First-principles data

Compound  Space group  Method  Result
RuVN  P3m1  r2SCAN+rVV10  unit cell volume 183.1 Å³; number of formula units Z 6
chalcopyrite CdGeAs2  I-42d  SCAN+rVV10  unit cell volume 398.6 Å³; number of formula units Z 4
beta-Li3TaO4  C2/c  MACE-MPA-0 (machine-learned potential)  unit-cell volume 620.4 Å³; number of atoms in the cell 64
orthorhombic Au-Ag-Sn compound AuAgSn$_{4}$  Imma  DFT (r2SCAN)  unit cell volume 1218 Å³; number of formula units Z 8; volume per atom 25.37 Å³